Calculated properties

Task: estimate the r²SCAN with HSE06 band edges result for a substitutional Mn impurity at the Zr site in Ba2ZrTiO6 (space group Fm-3m) (remark: further charges may be stable).
Answer: zero-phonon line for hole capture in charge state -1 2.30 eV, relaxation energy for hole capture in charge state -1 1.07 eV, mean phonon energy Eph for capture of a hole by the -1 charge state 63 meV, Huang–Rhys factor S (lower bound, hole capture, q = -1) 17.0, classical barrier height Eb for nonradiative h⁺ capture at q = -1 0.35 eV and emission peak energy for radiative hole capture in charge state -1 1.22 eV

Task: estimate the r²SCAN+U result for CoAs2O6 (space group P-31m).
Answer: magnetization M 0.0 μB per atom

Task: estimate the HSEsol result for a freestanding sheet of ScCl3.
Answer: calculated bandgap energy 5.4 eV

Q: What does r²SCAN give for LiCeCu2P2 (space group P-3m1)?
A: The occupied P 3p band centre relative to EF is -3.75 eV.

Task: estimate the r²SCAN result for Ag2BeSiS4 (space group I-4).
Answer: modulus of elasticity in shear 23 GPa and Young's modulus 64 GPa

Q: What does r²SCAN+rVV10 give for ordered Mg0.5Zn0.5Te (space group Pmn2_1)?
A: The C11 is 72.5 GPa, the C12 is 23.3 GPa, the C13 is 35.8 GPa, the C22 is 73.6 GPa, the C23 is 38.7 GPa and the C33 is 59.8 GPa.

Task: estimate the r²SCAN result for Eu(IO3)2 (space group C2/c).
Answer: formation energy from the elements -1.1 eV/atom

Task: estimate the r²SCAN+rVV10 shifted to the HSE06 gap result for C15H11AgCl3N5O3 (space group P-1).
Answer: threshold energy for direct absorption of 1 per micrometer 2.96 eV, calculated absorption onset relative to the band gap 0.03 eV, direct optical absorption coefficient α at λ = 589 nm 0.00 per μm and limiting efficiency of a 0.5-micrometre-thick solar cell based on the direct absorption spectrum 3.6 %

Q: What does r²SCAN give for NbMoGaC (space group P6_3mc)?
A: The DOS(EF) is 0.53 per eV per atom.

Task: estimate the r²SCAN result for Ca2Pt4Al3Si (space group P-4m2).
Answer: principal component of the electric field gradient at the calcium site 1.64 ×10²¹ V/m², Ca-site field-gradient asymmetry parameter 0.29, size of the Ca NMR quadrupolar coupling CQ 1.61 MHz, max. NQR freq. (Ca) 0.343 MHz and Si-site field-gradient asymmetry parameter 0.00

Task: estimate the GGA-PBEsol result for Sr2Y2CuAgSeSTe4 (space group Amm2) (1/1 superlattice).
Answer: hole effective mass (harmonic mean over directions) 0.296 mₑ

Task: estimate the r²SCAN result for Ga4AlBN6 (space group R3) (-2% uniaxial strain parallel to [0001]).
Answer: cell parameter a 5.336 Å, unit cell dimension c 14.66 Å, crystal density 5.521 g cm⁻³, average nearest-neighbor distance ⟨dNN⟩ 1.773 Å, shortest B–neighbor distance in the first coordination shell 1.627 Å and longest B bond length in the first coordination shell 1.646 Å

Task: estimate the r²SCAN result for Sr2Cu4AgSb3 (space group P-4m2).
Answer: mean imaginary dielectric constant ε₂ due to interband transitions at wavelengths of 800 to 2500 nm 15

Task: estimate the r²SCAN result for Zn at a substitutional site complexed with B at a substitutional site in Si.
Answer: Eb for B_Si′ + Zn_Si• ⇌ (B_Si–Zn_Si)× (energy released on pairing) 0.25 eV, Eb for B_Si′ + Zn_Si× ⇌ (B_Si–Zn_Si)′ (energy released on pairing) 0.07 eV and Eb for B_Si′ + Zn_Si′ ⇌ (B_Si–Zn_Si)′′ (energy released on pairing) -0.31 eV

Task: estimate the r²SCAN+SOC result for a (110)-oriented LaCu2 surface (space group I4_1/amd) (12.7 Å thick film).
Answer: average DOS within approximately ±0.2 eV of the Fermi level 0.678 states/eV per atom

Task: estimate the r²SCAN result for Rh2Ni4AlGe5 (space group I4/mmm).
Answer: frequency of the lowest Γ-point optical mode (negative values denote imaginary frequencies) -48.45 cm^-1

Task: estimate the r²SCAN with HSE06 band edges result for a Bi interstitial in YBi(PO4)2 (space group I-4m2) (in the growth limit that most favours this defect) (remark: further charges may be stable).
Answer: defect formation energy E^f for a mid-gap Fermi level 6.75 eV

Task: estimate the PBEsol+DMFT result for tetragonal Fe2B.
Answer: maximum dynamically screened moment of a d shell in the paramagnetic state 1.053 Bohr magnetons, largest instantaneous d-shell magnetic moment 2.019 Bohr magnetons and quasiparticle mass enhancement factor m*/mb 2.420

Q: What does r²SCAN+rVV10 with HSE06 band edges give for the cubic PrH2 (110)/tetragonal AuI (001) contact (remark: this method failed a lab check: a barrier's change between two metals on one substrate; 4f levels left out)?
A: The electron barrier height is 2.08 eV and the hole barrier height is 0.02 eV.

Q: What does r²SCAN give for BaIr2 (space group P6/mmm)?
A: The μ_0M_s is 0.00 T and the magnitude of the spin polarisation of the Fermi-level density of states is 0.00 %.

Q: What does r²SCAN give for Ti2NbAuC (space group P4/mmm)?
A: The reflectance dip wavelength is 410 nm and the R_min at the reflectivity dip is 43 %.

Task: estimate the r²SCAN shifted to the HSE06 gap + SOC result for beta-KBiS2.
Answer: refractive index perpendicular to the c axis at 589 nm 3.79 and refractive index along the c axis at 589 nm 3.08

Q: What does r²SCAN give for Sr2Pd2Ge3 (space group Cmcm)?
A: The formation energy from the elements is -0.7 eV/atom.

Q: What does r²SCAN+rVV10 shifted to the HSE06 gap give for CsTlCeCl6 (space group P-31c)?
A: The refractive index perpendicular to the c axis at 589 nm is 1.91 and the refractive index along the c axis at 589 nm is 1.78.

Q: What does PET-MAD-S 1.6 (machine-learned potential) give for Rb2ZnF6 (space group Fm-3m) (on the lattice of Rb2HgF6)?
A: The frequency of the lowest Γ-point optical mode (negative values denote imaginary frequencies) is 60.97 cm^-1.

Task: estimate the r²SCAN result for YRu2B2 (space group I4/mmm).
Answer: formation energy from the elements -0.6 eV/atom

Q: What does r²SCAN give for InGaSn2 (space group P4/mmm) (remark: elastically unstable)?
A: The C11 is 46.7 GPa, the C12 is 52.1 GPa, the C13 is 47.9 GPa, the C33 is 46.7 GPa, the C44 is 3.5 GPa and the C66 is 17.2 GPa.

Q: What does PBEsol + SOC give for Hf2S (space group P6_3/mmc)?
A: The a-axis resistivity at room temperature is 47 μΩ·cm and the ρc(300 K) is 41 μΩ·cm.

Q: What does r²SCAN give for Pt6AuGa (space group P4/mmm)?
A: The ε″ (interband, 0.5 eV) is 90, the ε″ (interband, 0.75 eV) is 63, the ε″ (interband, 1 eV) is 38, the ε″ (interband, 1.25 eV) is 32, the ε″ (interband, 1.5 eV) is 27 and the ε″ (interband, 2 eV) is 22.

Q: What does r²SCAN give for MnNiAs (space group Pnma)?
A: The number of 4p electrons per arsenic atom in filled states is 4.1 and the occupied As 4p band centre relative to EF is -5.08 eV.

Q: What does r²SCAN-L give for a freestanding sheet of Te2As2Se?
A: The E_vac − E_CBM is 4.1 eV.

Task: estimate the r²SCAN+rVV10 result for BaCaMgSb2 (space group Cmc2_1).
Answer: ⟨V_Bader⟩(Ba) 30.9 Å^3, ⟨V_Bader⟩(Ca) 15.3 Å^3, ⟨V_Bader⟩(Mg) 8.0 Å^3 and ⟨V_Bader⟩(Sb) 55.6 Å^3